compound; symmetry; system; functional; remark; result
Cs2TaOCl5; I4mm; -; PBEsol; -; "m_h* (harmonic average over directions) 1.806 m₀; isotropic shear modulus μ (Hill approximation) 6.20 GPa; Young's modulus E in the Hill approximation 15.74 GPa; second-order elastic constant C11 22.08 GPa; second-order elastic constant C12 5.14 GPa"
Tl2GeSe3; P-1; -1.5% equibiaxial strain in (001); PBEsol; doubtful; m_h* (harmonic average over directions) 0.770 m₀
Si2Sb2Te3S3; P1; -; r2SCAN+D3(BJ); -; "m_h* (harmonic average over directions) 0.824 m₀; median optical transition energy 3.209 eV; energy of mixing ΔE_mix (reference states: SiSbTe3 and SiSbS3, both in space group R-3) 20.73 meV per atom"
Zn2SnSiP4; C2; -; HSE06; -; "m_h* (harmonic average over directions) 0.266 m₀; energy of mixing ΔE_mix (reference states: ZnSnP2 and ZnSiP2, both in space group I-42d) 8.489 meV per atom"
H3Se2; P1; external pressure of 1 GPa; rev-vdW-DF2; doubtful; m_h* (harmonic average over directions) 0.990 m₀
CsYIn2Br6; R3; -; LDA; doubtful: it relaxed to a cell whose proportions differ from the given one's by over 8%; m_h* (harmonic average over directions) 0.920 m₀
ScAuO2; R-3m; -; mTASK; -; m_h* (harmonic average over directions) 0.430 m₀
CdZn4O5; I-4; -; PBEsol; doubtful: the gap is so narrow that the bands may be inverted; m_h* (harmonic average over directions) 0.197 m₀